Computed values

Compound; Symmetry; System; Method; Remark; Result; experiment
hexagonal MgNbB4; P6/mmm, No. 191; -; DFT (r2SCAN); -; "unscreened plasma energy of free electrons 5.50 eV; least unscreened plasma energy over polarisations 4.75 eV; lowest plasmon 21.83 eV; interband onset 0.48 eV; sunlight absorbed by an opaque piece 49 %; daylight through a 10 nm film 31 %"; -
γ-tantalum oxynitride; -; -; DFT (r2SCAN); -; bulk modulus 240 GPa; -
trigonal BaZn2V2O8; P-3, No. 147; -; DFT (r2SCAN); -; "nearest neighbours (V–O) 1.66 Å; nearest neighbours (Zn–O) 1.89 Å; nearest neighbours (Ba–O) 2.73 Å"; -
monoclinic AgZnInTe3; Cm, No. 8; -; hybrid DFT (HSE06); -; theoretical least direct gap 0.97 eV; -
Ag2Au8Ga; C2/m; -; DFT (r2SCAN); -; states at the Fermi level 0.27 per eV per atom; -
zinc selenide; -; Ru substituting for Zn; DD-RSH-CAM; -; "transition level above valence band (+2/+1) 0.51 eV; transition level below conduction band (+2/+1) 2.54 eV; transition level above valence band (0/-1) 1.88 eV; transition level below conduction band (0/-1) 1.18 eV"; -
orthorhombic IrAsS; Pca2_1, No. 29; -; DFT (r2SCAN); -; "strongest infrared line 288 cm-1; strongest infrared line's intensity 122 km/mol; total infrared intensity 549 km/mol; highest polar longitudinal frequency 397 cm-1"; -
weberite-type Ho3TaO7; -; -; DFT (r2SCAN); signs depend on the cell's orientation; "electrons' part of the Pockels coefficient (r41) 0.04 pm/V; electrons' part of the Pockels coefficient (r63) 0.04 pm/V; electrons' part of the Pockels coefficient (r52) 0.04 pm/V"; -
hexagonal ZrMnAs; P-62m, No. 189; -; DFT (r2SCAN); -; "electrons per atom (filled shells, As 4p) 3.8; band centre from the Fermi level (filled shells, As 4p) -4.67 eV"; -
orthorhombic osmium diboride; -; -; DFT (r2SCAN); -; "interband ε2 (3 eV) 7.3; interband ε2 (5 eV) 14"; -
trigonal BaGaAs; P3m1, No. 156; -; r2SCAN+rVV10; -; "quadrupole coupling size (Ga) 20.7 MHz; highest NQR line (Ga) 10.4 MHz; field gradient Vzz (As) -7.36 ×10²¹ V/m²; field gradient's asymmetry (As) 0.00; quadrupole coupling size (As) 55.3 MHz; highest NQR line (As) 27.7 MHz"; -
LaOF; F-43m; -; DFT (r2SCAN); -; "electrons per atom (filled shells, F 2p) 5.4; band centre from the valence band top (filled shells, F 2p) -4.10 eV"; -
SrSnS2; Cm; -; r2SCAN+rVV10 shifted to the HSE06 gap; -; "theoretical onset above band gap 0.04 eV; onset of direct absorption at 10 per μm 1.79 eV; direct absorption at 589 nm 19 per μm; efficiency of an ideal solar cell 0.5 μm thick by direct absorption 25.8 %"; -
Y2Cu2Ga3; Cmcm; -; DFT (r2SCAN); -; "unscreened plasma energy of free electrons 3.38 eV; least unscreened plasma energy over polarisations 3.13 eV; lowest plasmon 14.02 eV; sunlight absorbed by an opaque piece 45 %; daylight through a 10 nm film 29 %; width of hyperbolic range 0.00 eV"; -
rhombohedral CsNa2TlF6; R3, No. 146; -; DFT (r2SCAN); -; volume 16.9 Å³/atom; -
trigonal Ba2AgSn6; P-3m1, No. 164; -; DFT (r2SCAN); -; "field gradient Vzz (Sn) 11.7 ×10²¹ V/m²; field gradient's asymmetry (Sn) 0.77"; -
hexagonal Ca3SeC3; P-6m2, No. 187; -; DFT (PBEsol); -; "elastic constant C13 21.61 GPa; elastic constant C33 132.0 GPa; elastic constant C44 27.39 GPa; Poisson's ratio (Hill average) 0.290; longitudinal speed of sound in a polycrystal 5.896 km/s; transverse speed of sound in a polycrystal 3.204 km/s"; -
tetragonal In2AlAs3; I-4m2, No. 119; Sn substituting for In; hybrid DFT (HSE06); -; "transition level above valence band (+1/0) 1.12 eV; transition level below conduction band (+1/0) 0.00 eV"; -
AgCuHgI4; P222; -; r2SCAN+rVV10; -; "hole mass (along a) 1.3 m_e; hole mass (along b) 1.4 m_e; hole mass (along c) 1.5 m_e"; -
VSb3S6; Cmcm; -; r2SCAN+rVV10; -; net moment 0.20 μB/atom; -
K3H5P4O14; C2/c; (110) surface, ending in H (out of KHPO2) over half a plane of O, HPO, K, O, O, O, half a plane of O, HPO, KPO2 (out of KHPO2) and O, from the bulk band edges; hybrid DFT (HSE06); -; surface electron affinity 0.33 eV; -
triclinic Zn7Mo6O24; P-1, No. 2; -; r2SCAN+U; -; bulk modulus 49 GPa; -
orthorhombic barium hydroxychloride; Pnma, No. 62; -; DFT (r2SCAN); -; mean electron mass 0.59 m_e; -
(100) monoclinic tin sesquisulfide surface; P2_1/m, No. 11; S (out of SnS) termination above Sn, from the bulk band edges; hybrid DFT (HSE06); -; surface ionization energy 6.26 eV; Sn2S3 (Pnma): surface ionisation energy 4.66 eV (single crystal, 300 K, XPS)